Simulation summary

- Nb2Si3C5 [No. 160]: DFT (PBEsol) volume of the conventional unit cell (hexagonal axes, 30 atoms) 353.8 Å³
- BaCs2SiO4 [No. 12]: DFT-LDA volume of the conventional unit cell 614.4 Å³, number of atoms in the cell 32, volume per atom 19.20 Å³
- 2H-WS2 [P63/mmc]: vdW-DF3-opt2 volume of the conventional unit cell 107.3 Å³, number of atoms in the cell 6
- Sr3Co6Ge4P2 [Immm]: DFT (PBE) volume of the conventional unit cell 519.0 Å³, number of atoms in the cell 30
- TiHfSe2Te2 [No. 6]: rVV10 volume of the conventional unit cell (6 atoms) 162.0 Å³, volume per atom 27.00 Å³
- diamond (C): vdW-DF-cx volume of the conventional unit cell (8 atoms) 45.42 Å³
- Bi2Zr6Mg [No. 189]: SevenNet-0 (machine-learned potential) volume of the conventional unit cell (9 atoms) 213.5 Å³
- NiTa2O4Se2 [No. 12]: r2SCAN+rVV10 volume of the conventional unit cell 1489 Å³, number of atoms in the cell 90
- CdTl4I6 [No. 128]: BLYP (remark: it relaxed far from the starting structure) volume of the conventional unit cell 1081 Å³, number of formula units Z 2, volume per atom 49.12 Å³
- ZnCo2Zr2 [No. 12]: DFT (PBEsol) volume of the conventional unit cell 152.5 Å³, number of atoms in the cell 10
- PdHfGe [No. 186]: r2SCAN meta-GGA volume of the conventional unit cell (6 atoms) 104.6 Å³, volume per atom 17.44 Å³
- AlNb [No. 12]: DFT (PBEsol) volume of the conventional unit cell (8 atoms) 133.0 Å³